When Hf₆CO (C2/m) is calculated with r2SCAN, the energy above hull is 97 meV/atom, the cohesive energy is 7.02 eV/atom, the states at Fermi level is 0.52 per eV per atom, the unenhanced Sommerfeld coefficient is 9.76 mJ/(mol K²), the density is 12.91 g/cm³ and the formation energy with spin-orbit coupling is -0.938 eV/atom.
We ran r2SCAN on Ga₃InPt₂Ca₂ (Cm) and found that its energy above hull is 11 meV/atom, its cohesive energy is 4.14 eV/atom, its states at Fermi level is 0.40 per eV per atom, its unenhanced Sommerfeld coefficient is 7.44 mJ/(mol K²), its density is 8.26 g/cm³ and its formation energy with spin-orbit coupling is -0.824 eV/atom.
When Sn₄AuCu₃Ca₂ (P-4m2) is calculated with r2SCAN, the energy above hull is 59 meV/atom, the cohesive energy is 3.58 eV/atom, the states at Fermi level is 0.35 per eV per atom, the unenhanced Sommerfeld coefficient is 8.2 mJ/(mol K²), the density is 7.19 g/cm³ and the formation energy with spin-orbit coupling is -0.355 eV/atom.
When Sr₃Sb₂O (Cmcm) is calculated with r²SCAN+rVV10, the energy above hull is 75 meV/atom, the cohesive energy is 4.10 eV/atom, the states at Fermi level is 0.15 per eV per atom, the unenhanced Sommerfeld coefficient is 2.16 mJ/(mol K²), the density is 4.94 g/cm³ and the formation energy with spin-orbit coupling is -1.719 eV/atom.
We ran r2SCAN on AgPt₄Mg₅ (P4/mmm) and found that its energy above hull is 11 meV/atom, its cohesive energy is 4.18 eV/atom, its states at Fermi level is 0.22 per eV per atom, its unenhanced Sommerfeld coefficient is 5.3 mJ/(mol K²), its density is 10.5 g/cm³ and its formation energy with spin-orbit coupling is -0.739 eV/atom.
When In₅Mg₃Ba₂ (P-4m2) is calculated with r2SCAN, the energy above hull is 94 meV/atom, the cohesive energy is 2.49 eV/atom, the states at Fermi level is 0.45 per eV per atom, the unenhanced Sommerfeld coefficient is 10.5 mJ/(mol K²) and the density is 5.08 g/cm³.
When IrFe₃Hf₄ (Pmmm) is calculated with r2SCAN, the energy above hull is 68 meV/atom, the cohesive energy is 6.20 eV/atom, the states at Fermi level is 0.44 per eV per atom, the unenhanced Sommerfeld coefficient is 8.24 mJ/(mol K²), the density is 13.87 g/cm³ and the formation energy with spin-orbit coupling is -0.392 eV/atom.
When ZnRhHfMg (F-43m) is calculated with r2SCAN, the energy above hull is 81 meV/atom, the cohesive energy is 4.23 eV/atom, the states at Fermi level is 0.54 per eV per atom, the unenhanced Sommerfeld coefficient is 5.04 mJ/(mol K²), the density is 9.33 g/cm³ and the formation energy with spin-orbit coupling is -0.480 eV/atom.
We ran r2SCAN on Tc₂Zr₃Mg (P4/mmm) and found that its energy above hull is 0.0 meV/atom, its cohesive energy is 5.51 eV/atom, its states at Fermi level is 0.64 per eV per atom, its unenhanced Sommerfeld coefficient is 9.00 mJ/(mol K²) and its density is 7.02 g/cm³.
When Sc₄Cu₃Te₈ (Imm2) is calculated with r²SCAN+rVV10, the energy above hull is 9 meV/atom, the cohesive energy is 4.26 eV/atom, the states at Fermi level is 0.24 per eV per atom, the unenhanced Sommerfeld coefficient is 8.4 mJ/(mol K²), the density is 5.70 g/cm³ and the formation energy with spin-orbit coupling is -0.973 eV/atom.
We ran r2SCAN on Ba3Sr2In4 (P-3m1) and found that its energy above hull is 59 meV/atom, its cohesive energy is 2.61 eV/atom, its states at Fermi level is 0.72 per eV per atom, its unenhanced Sommerfeld coefficient is 15.30 mJ/(mol K²) and its density is 5.06 g/cm³.
When cubic Laves phase Al₂Ho is calculated with r2SCAN, the energy above hull is 0.0 meV/atom, the states at Fermi level is 0.66 per eV per atom, the unenhanced Sommerfeld coefficient is 4.65 mJ/(mol K²) and the density is 6.12 g/cm³. Experiment gives Al2Ho (Fd-3m) a density of 6.095 g/cm³ (X-ray density).
We ran r2SCAN on RhCuZn2 (P4/mmm) and found that its energy above hull is 0.0 meV/atom, its cohesive energy is 3.43 eV/atom, its states at Fermi level is 0.20 per eV per atom, its unenhanced Sommerfeld coefficient is 1.84 mJ/(mol K²) and its density is 9.58 g/cm³.
We ran r²SCAN+rVV10 on Y₅SbS₅ (C2/m) and found that its energy above hull is 83 meV/atom, its cohesive energy is 5.77 eV/atom, its states at Fermi level is 0.28 per eV per atom, its unenhanced Sommerfeld coefficient is 7.3 mJ/(mol K²), its density is 4.47 g/cm³ and its formation energy with spin-orbit coupling is -2.139 eV/atom.
We ran r2SCAN on Al₄CuPt₃Sr₂ (P-4m2) and found that its energy above hull is 19 meV/atom, its cohesive energy is 4.77 eV/atom, its states at Fermi level is 0.48 per eV per atom, its unenhanced Sommerfeld coefficient is 11.3 mJ/(mol K²), its density is 7.90 g/cm³ and its formation energy with spin-orbit coupling is -0.861 eV/atom.
We ran r2SCAN on SrNiAs (P63/mmc) and found that its energy above hull is 10 meV/atom, its cohesive energy is 3.98 eV/atom, its states at Fermi level is 0.69 per eV per atom, its unenhanced Sommerfeld coefficient is 4.92 mJ/(mol K²) and its density is 5.69 g/cm³.
When AlIrLa (Pbcm) is calculated with r2SCAN, the energy above hull is 0.0 meV/atom, the cohesive energy is 5.77 eV/atom, the states at Fermi level is 0.45 per eV per atom, the unenhanced Sommerfeld coefficient is 3.18 mJ/(mol K²), the density is 9.20 g/cm³ and the formation energy with spin-orbit coupling is -0.872 eV/atom.
We ran r2SCAN on AlCrW (Pnma) and found that its energy above hull is 123 meV/atom, its cohesive energy is 5.05 eV/atom, its states at Fermi level is 0.09 per eV per atom, its unenhanced Sommerfeld coefficient is 0.63 mJ/(mol K²), its density is 10.24 g/cm³ and its formation energy with spin-orbit coupling is -0.021 eV/atom.
We ran r2SCAN on Ga₂Co₃Ge₂ (Immm) and found that its energy above hull is 57 meV/atom, its cohesive energy is 4.04 eV/atom, its states at Fermi level is 0.38 per eV per atom, its unenhanced Sommerfeld coefficient is 6.30 mJ/(mol K²) and its density is 8.43 g/cm³.
When Pd₆Ca₂As (R-3m) is calculated with r2SCAN, the energy above hull is 0.0 meV/atom, the cohesive energy is 4.23 eV/atom, the states at Fermi level is 0.27 per eV per atom, the unenhanced Sommerfeld coefficient is 5.67 mJ/(mol K²) and the density is 8.14 g/cm³.
We ran r2SCAN on In₂Zn₂Mg₃ (C2/m) and found that its energy above hull is 98 meV/atom, its cohesive energy is 1.89 eV/atom, its states at Fermi level is 0.31 per eV per atom, its unenhanced Sommerfeld coefficient is 5.18 mJ/(mol K²) and its density is 4.93 g/cm³.
When Ca2Rh3PdSn4 (P-4m2) is calculated with r2SCAN, the energy above hull is 29 meV/atom, the cohesive energy is 4.41 eV/atom, the states at Fermi level is 0.67 per eV per atom, the unenhanced Sommerfeld coefficient is 15.7 mJ/(mol K²), the density is 7.46 g/cm³ and the formation energy with spin-orbit coupling is -0.648 eV/atom.
We ran r2SCAN on RuCo₄Sc (F-43m) and found that its energy above hull is 42 meV/atom, its cohesive energy is 5.02 eV/atom, its states at Fermi level is 0.58 per eV per atom, its unenhanced Sommerfeld coefficient is 8.22 mJ/(mol K²) and its density is 8.26 g/cm³.
We ran r2SCAN on Mo₃TiN₄ (Pm-3m) and found that its energy above hull is 311 meV/atom, its cohesive energy is 5.68 eV/atom, its states at Fermi level is 0.55 per eV per atom, its unenhanced Sommerfeld coefficient is 10.32 mJ/(mol K²) and its density is 8.07 g/cm³.